When Va_{O} in zircon-type hafnium(IV) silicate is calculated with r2SCAN, the metastable (+/2+) charge transition level above the VBM is 2.63 eV, the metastable (0/+) charge transition level above the VBM is 2.26 eV, the metastable (-/0) charge transition level above the VBM is 5.51 eV and the metastable (2-/-) charge transition level above the VBM is 5.45 eV.
When S on O's site next to a vacancy of O in beta-Ga2O3 (space group C2/m) is calculated with r2SCAN, the metastable (3+/4+) charge transition level above the VBM is 0.95 eV, the metastable (2+/3+) charge transition level above the VBM is -0.52 eV, the metastable (+/2+) charge transition level above the VBM is 2.56 eV and the metastable (0/+) charge transition level above the VBM is 1.53 eV.
We ran HSE06 on the B_{Si}–Cuᵢ pair in alpha-quartz silicon(IV) oxide (remark: the host may rearrange around B_Si–Cu_i(-2)) and found that its metastable (2-/-) charge transition level above the VBM is 6.09 eV and its metastable (2-/-) charge transition level below the CBM is 1.69 eV.
When the Va_{O}–Va_{Y} pair in cubic yttrium sesquioxide (space group Ia-3) is calculated with HSE06, the metastable (0/+) charge transition level above the VBM is 1.19 eV, the metastable (0/+) charge transition level below the CBM is 4.47 eV, the metastable (-/0) charge transition level above the VBM is 1.32 eV and the metastable (-/0) charge transition level below the CBM is 4.34 eV.
When C on O's site next to F on O's site in monoclinic HfO2 (space group P21/c) is calculated with r2SCAN (remark: C_O–F_O(+7) has rearranged away from the named sites; C_O–F_O(+7) may not be converged), the metastable (6+/7+) charge transition level above the VBM is 1.63 eV.
When the Va_{O}–Va_{O} pair in corundum (aluminum(III) oxide) is calculated with r2SCAN (remark: v_O–v_O(-4) may not be converged; the host may rearrange around v_O–v_O(-4)), the metastable (4-/3-) charge transition level above the VBM is 7.38 eV.
We ran HSE06 on the Si_{Ga}–Va_{As} pair in zinc-blende gallium monoarsenide (space group F-43m) (remark: Si_Ga–v_As can rearrange into a lower defect) and found that its metastable (+/2+) charge transition level above the VBM is 0.70 eV, its metastable (+/2+) charge transition level below the CBM is 0.65 eV, its metastable (0/+) charge transition level above the VBM is 0.36 eV and its metastable (0/+) charge transition level below the CBM is 0.99 eV.
When the Ga_{Cd}–Ga_{Cd} pair in sphalerite-type cadmium(II) telluride is calculated with HSE06, the metastable (+/2+) charge transition level above the VBM is 1.33 eV, the metastable (+/2+) charge transition level below the CBM is 0.18 eV, the metastable (0/+) charge transition level above the VBM is 1.34 eV and the metastable (0/+) charge transition level below the CBM is 0.18 eV.
When the As_{N}–Nᵢ pair in wurtzite gallium mononitride (space group P6₃mc) is calculated with r2SCAN, the metastable (+/2+) charge transition level above the VBM is 0.67 eV.
We ran HSE06 on the Ga_{Hf}–La_{Zr} pair in ordered Hf₀.₅Zr₀.₅O₂ (space group Pc) (modeled as an ordered alloy) and found that its metastable (2-/-) charge transition level above the VBM is 1.22 eV, its metastable (2-/-) charge transition level below the CBM is 4.36 eV, its metastable (3-/2-) charge transition level above the VBM is 5.55 eV and its metastable (3-/2-) charge transition level below the CBM is 0.04 eV.
When the Ga_{Zr}–Ge_{Zr} pair in monoclinic zirconium(IV) oxide (space group P2₁/c) is calculated with HSE06 (remark: a level of Ga_Zr–Ge_Zr may be missing), the metastable (2-/-) charge transition level above the VBM is 4.22 eV, the metastable (2-/-) charge transition level below the CBM is 0.99 eV, the metastable (3-/2-) charge transition level above the VBM is 3.55 eV and the metastable (3-/2-) charge transition level below the CBM is 1.66 eV.
We ran HSE06 on the N_{O}–Si_{Sc} pair in cubic scandium sesquioxide and found that its metastable (-/0) charge transition level above the VBM is 5.40 eV, its metastable (-/0) charge transition level below the CBM is 0.30 eV, its metastable (2-/-) charge transition level above the VBM is 5.04 eV and its metastable (2-/-) charge transition level below the CBM is 0.65 eV.
We ran r2SCAN on Na on Zn's site next to a vacancy of O in wurtzite ZnO (space group P63mc) and found that its metastable (0/+) charge transition level above the VBM is 1.40 eV and its metastable (-/0) charge transition level above the VBM is 0.98 eV.
When the P_{C}–Cᵢ pair in cubic diamond (carbon) is calculated with r2SCAN (remark: P_C–C_i(0) is lower with its parts further apart; the host may rearrange around P_C–C_i(-1)), the metastable (-/0) charge transition level above the VBM is 1.64 eV.
We ran HSE06 on Ge on La's site next to Ge on La's site in hexagonal La2O3 (space group P-3m1) and found that its metastable (2-/-) charge transition level above the VBM is 2.68 eV, its metastable (2-/-) charge transition level below the CBM is 2.62 eV, its metastable (3-/2-) charge transition level above the VBM is 5.25 eV and its metastable (3-/2-) charge transition level below the CBM is 0.06 eV.
We ran r2SCAN on the C_{N}–Zn_{Al} pair in wurtzite aluminium nitride and found that its metastable (+/2+) charge transition level above the VBM is 0.23 eV and its metastable (0/+) charge transition level above the VBM is 0.22 eV.
When the C_{As}–O_{As} pair in zinc-blende aluminium arsenide is calculated with HSE06, the metastable (-/0) charge transition level above the VBM is 1.92 eV, the metastable (-/0) charge transition level below the CBM is 0.17 eV, the metastable (2-/-) charge transition level above the VBM is 1.74 eV and the metastable (2-/-) charge transition level below the CBM is 0.35 eV.
We ran HSE06 on Al on Si's site next to La on Zr's site in ZrSiO4 (space group I41/amd) (remark: the host may rearrange around Al_Si–La_Zr(+1)) and found that its metastable (0/+) charge transition level above the VBM is 0.69 eV and its metastable (0/+) charge transition level below the CBM is 5.76 eV.
When the F_{O}–Va_{O} pair in sinoite (disilicon dinitride oxide) is calculated with r2SCAN, the metastable (2+/3+) charge transition level above the VBM is 0.44 eV, the metastable (+/2+) charge transition level above the VBM is -0.06 eV, the metastable (0/+) charge transition level above the VBM is 4.03 eV and the metastable (-/0) charge transition level above the VBM is 2.23 eV.
We ran r2SCAN on the As_{Ge}–N_{O} pair in rutile germanium(IV) oxide (remark: As_Ge–N_O(+4) has rearranged away from the named sites; As_Ge–N_O(+4) may not be converged) and found that its metastable (4+/5+) charge transition level above the VBM is -0.93 eV and its metastable (3+/4+) charge transition level above the VBM is -0.41 eV.
When the N_{O}–Ti_{In} pair in bixbyite diindium trioxide (space group Ia-3) is calculated with HSE06 (remark: N_O–Ti_In(+5) may not be converged), the metastable (4+/5+) charge transition level above the VBM is 0.83 eV and the metastable (4+/5+) charge transition level below the CBM is 1.78 eV.